Calculated properties

(112̄0) CuPt-ordered AlGaAs₂ surface; r2SCAN (remark: on (11−20), with the saddle 0.70 eV below the gas); barrier to splitting gaseous H2O in r2SCAN: 0.00 eV
(001) V₅Se₄ surface (C2/m); r2SCAN (remark: on (001), O next to V, H to Se); barrier to splitting gaseous H2O in r2SCAN: 1.00 eV; barrier to splitting adsorbed H2O in r2SCAN: 1.87 eV; transition-state energy for splitting H2O in r2SCAN: 1.00 eV; energy of H2O's fragments side by side in r2SCAN: 0.99 eV